DFT results

Crystal; Space group; System; Theory; Remark; Result
In₃CoSc₄; P4/mmm; -; r²SCAN; -; net magnetic moment μ 0.04 μB/atom
Al₆ZrTi₂; P6/mmm; -; MS0; -; calculated bandgap 0.00 eV
Tc₄ThGe₂; Cmmm; -; r²SCAN; -; ρλ along the worst axis 44.2 ×10⁻¹⁶ Ω m²
Nb2CSb MAX phase; P63/mmc; -; PBEsol+DMFT; -; "highest long-lived on-site d-electron moment in the paramagnetic (PM) phase 0.032 Bohr magnetons; largest instantaneous d-shell magnetic moment 1.703 Bohr magnetons; QP mass enhancement 1.081"
Sr2Bi3; Pnna; (001) surface, 9.9 Å film; r2SCAN+rVV10; -; workfunction 3.21 eV
SnCa₂Te₃; Immm; +2% uniaxial strain along [010], other dimensions held; r²SCAN; -; "min. optical phonon freq. at Γ (imag. as negative) -45.63 cm^-1; relative permittivity ε_r (electronic contribution, averaged over directions) 10.32; mean long-wavelength refractive index 3.213"
C₁₄H₁₃N₃O₄S; P1̄; -; r2SCAN+rVV10 shifted to the HSE06 gap; -; "photon energy hν at the 1 per micron onset of direct absorption 2.89 eV; calculated optical absorption onset relative to E_g 0.09 eV; photon energy hν at the 10 per micron onset of direct absorption 3.04 eV; direct optical absorption coefficient α at λ = 589 nm 0.00 per μm; theoretical maximum power conversion efficiency of a 0.5 μm thick solar cell from direct absorption 4.8 %"
SrAg₅ (0001)/antimony telluride (0001); -; -; r2SCAN+rVV10; this method failed a lab check: work of separation; interfacial work of separation 0.92 J/m²
Rh₄Tb₅Ge₁₀; P4/mbm; -; r²SCAN; -; "V_zz at the Rh nucleus -3.94 ×10²¹ V/m²; EFG asymmetry (Rh) 0.70"
Fd-3m HfMo2(100) on Pnma Cd2GeAs4(001); -; -; r2SCAN+rVV10; this method failed a lab check: work of separation; interfacial work of separation 3.20 J/m²
WCrCN(112̄0) surface; P3m1; 8.4 Å film; GGA-PBEsol; -; "average nearest-neighbour interatomic distance 1.995 Å; vertical distance between the film's topmost and bottommost nuclei 6.888 Å; smallest interatomic separation 1.884 Å"
Mo₂CrCN₂; P6̄m2; -; GGA-PBEsol; -; "c33 877.8 GPa; c44 181.4 GPa; Poisson's ratio (Voigt–Reuss–Hill average) 0.248; longitudinal sound speed in the polycrystalline material 8.969 km s⁻¹; shear sound speed (polycrystalline) 5.193 km s⁻¹; elastic Debye temperature θ_D 814.9 K"